At the r²SCAN+rVV10 level, GdFeCl (space group P-3m1) shows a distance to the convex hull of 58 meV atom⁻¹, a cohesive energy of 4.67 eV/atom, a total DOS at the Fermi energy of 0.21 per eV per atom, an unenhanced Sommerfeld coefficient γ of 1.47 mJ/(mol K²) and a calculated density of 6.15 g/cc.
At the r2SCAN level, La₃Ag₄Sn₂ (space group C2/m) shows a distance to the convex hull of 32 meV atom⁻¹, a cohesive energy of 3.86 eV/atom, a total DOS at the Fermi energy of 0.28 per eV per atom, an unenhanced Sommerfeld coefficient γ of 5.94 mJ/(mol K²), a calculated density of 7.58 g/cc and a formation energy with SOC of -0.552 eV/atom.
At the r2SCAN level, Ti₄Nb₃ (space group P2₁/m) shows a distance to the convex hull of 53 meV atom⁻¹, a cohesive energy of 5.38 eV/atom, a total DOS at the Fermi energy of 1.26 per eV per atom, an unenhanced Sommerfeld coefficient γ of 20.79 mJ/(mol K²) and a calculated density of 6.32 g/cc.
At the r²SCAN+U level, BiMn₂OsO₈ (space group Cmmm) shows a distance to the convex hull of 94 meV atom⁻¹, a total DOS at the Fermi energy of 0.20 per eV per atom, an unenhanced Sommerfeld coefficient γ of 5.5 mJ/(mol K²), a calculated density of 7.70 g/cc and a formation energy with SOC of -1.472 eV/atom.